Within r2SCAN+U, CrLi₂P₂O₇ in P2₁ is found to have a site-projected magnetic moment of Cr of 3.10 Bohr magnetons.

Within r²SCAN, IrNi₅Ge₂ in Pbam is found to have a site-projected magnetic moment of Ir of 0.10 Bohr magnetons.

Within r²SCAN, CoPd4Pt4 in I4/mmm is found to have a site-projected magnetic moment of Co of 2.34 Bohr magnetons, a site-projected magnetic moment of Pd of 0.37 Bohr magnetons and a site-projected magnetic moment of Pt of 0.43 Bohr magnetons.

Within r2SCAN+U, CoCuAc₂O₆ in C2/m is found to have a site-projected magnetic moment of Cu of -0.86 Bohr magnetons and a site-projected magnetic moment of Co of 2.75 Bohr magnetons.

Within r²SCAN, NiCr₄V₅ in P4/mmm is found to have a site-projected magnetic moment of Ni of -0.39 Bohr magnetons.

Within r²SCAN, Mn4Co7As6 in Im-3m is found to have a site-projected magnetic moment of Mn of 4.06 Bohr magnetons and a site-projected magnetic moment of As of -0.03 Bohr magnetons.

MnCrN2 in I-42d was studied in r²SCAN, where its site-projected magnetic moment of N equals -0.07 Bohr magnetons.

Within r²SCAN, InFe₇N₂ in Fm3̄m is found to have a site-projected magnetic moment of In of -0.11 Bohr magnetons and a site-projected magnetic moment of N of 0.06 Bohr magnetons.

MnBa₂S₃F₂ in Pnma was studied in r²SCAN, where its site-projected magnetic moment of Mn equals 2.78 Bohr magnetons.

Co₃Yb₂O₈ in C2 was studied in r2SCAN+U, where its site-projected magnetic moment of Yb equals 0.93 Bohr magnetons.

CsHgZnF6 in Imma was studied in r²SCAN, where its site-projected magnetic moment of Hg equals 0.23 Bohr magnetons and its site-projected magnetic moment of Zn equals 0.12 Bohr magnetons.

Measurements on MnSe2 (cubic, Pa-3) find an ordered moment of 5 μB (for Mn, 4.2 K). Within r2SCAN+rVV10, 1T-manganese diselenide is found to have a site-projected magnetic moment of Mn of 3.33 Bohr magnetons and a site-projected magnetic moment of Se of -0.17 Bohr magnetons.

InCeSrCl₆ in P3̄1c was studied in r2SCAN+U, where its site-projected magnetic moment of Ce equals 0.99 Bohr magnetons.

Within r2SCAN+U, CaPuF6 in R-3m is found to have a site-projected magnetic moment of Pu of 3.51 Bohr magnetons.

Within r2SCAN+U+rVV10, MoCu₂CsBr₈ in C2/m is found to have a site-projected magnetic moment of Cu of -0.46 Bohr magnetons and a site-projected magnetic moment of Mo of 2.21 Bohr magnetons.

Y₄BBr₆ in C2/c was studied in r2SCAN+rVV10, where its site-projected magnetic moment of B equals -0.03 Bohr magnetons.